First-principles data

Within r2SCAN, Sc3Mn2RhSi3 (Amm2) (remark: metallic, and in good metals electrons carry most of the heat) is found to have a bulk modulus divided by modulus of rigidity of 1.43, a longitudinal wave speed c_L of 6.66 km s⁻¹, a transverse acoustic velocity of 4.00 km s⁻¹, an average sound velocity of 4.43 km s⁻¹, a T_Debye of 520 K and a minimum lattice thermal conductivity of 1.3 W/(m K).

PbCuF6 (P-1) was studied in HSE06, where its calculated smallest direct gap equals 2.84 eV.

CuPtF6 (R-3) was studied in SevenNet-0 (machine-learned potential), where its E_f equals -1.4 eV/atom.

A (010)-oriented film of Ir2Pt (thickness ≈ 12 Å, Cu substituted for the outermost Ir) was studied in HSE06, where its calculated band gap E_g equals 0.0 eV.

cubic HfW2 (111) on a rhombohedral KNdTe2 (0001) substrate was studied in r²SCAN+rVV10, where its shortest distance across the interface equals 3.35 Å and its interfacial dipole shift equals 2.82 eV.

The (101) facet of Pd8Al21 (I4_1/a) (Al termination above PdAl2) was studied in r2SCAN, where its workfunction equals 4.2 eV.

Within r²SCAN+rVV10 with HSE06 band edges, Se vacancy in BiSiSe3 (R-3) (remark: further charges may be stable) is found to have an unpaired electron count at charge +2 of 0.00, an unpaired electron count at charge +1 of 1, an unpaired electron count at charge 0 of 0.00 and an unpaired electron count at charge -2 of 0.00.

A neutral Fe vacancy (V_Fe) in FePd3 (I4/mmm) (μ_Fe at the Fe-rich limit) was studied in r2SCAN, where its defect formation energy equals 1.9 eV.

A N–Sn defect pair (N_O–Sn_Hf) in monoclinic hafnium oxide was studied in PBE0, where its metastable (+1/0) level relative to the valence band maximum equals 2.14 eV and its metastable (0/-1) level relative to the valence band maximum equals 2.07 eV.

Within PBEsol, ordered PbS0.75Se0.25 (Pmmn) is found to have a calculated lowest direct bandgap of 1.164 eV.

Within r²SCAN+rVV10, cubic ScSb (100) on a monoclinic HfO2 (10-1) substrate is found to have a shortest distance across the interface of 1.86 Å and an interfacial dipole shift of 0.57 eV.

Within r2SCAN, Ba3LuB9O18 (P6_3/m) is found to have an EFG V_zz (Lu) of -12.1 ×10²¹ V/m², a η of the EFG at Lu of 0.00, a Lu NQCC (absolute value) of 1020 MHz and a maximum lutetium nuclear quadrupole resonance (NQR) frequency of 219 MHz.

Fe5Ge3O12 (Fdd2) was studied in r²SCAN+U, where its distance to the convex hull equals 29 meV per atom and its ρ_calc equals 5.11 g/cm3.

RbMnNpS4 (P21/m) was studied in HSE06, where its calculated band gap E_g equals 0.5 eV.

Within r²SCAN+rVV10, Cu2TaS4 (P-42m) is found to have an EFG V_zz (Cu) of 1.42 ×10²¹ V/m², a η of the EFG at Cu of 0.88, a Cu NQCC (absolute value) of 7.56 MHz, a maximum copper nuclear quadrupole resonance (NQR) frequency of 4.24 MHz, an EFG V_zz (Ta) of 22.6 ×10²¹ V/m² and a η of the EFG at Ta of 0.00.

Within PBEsol, Pd2Co13 (P-1) is found to have an E_f of 0.1 eV/atom.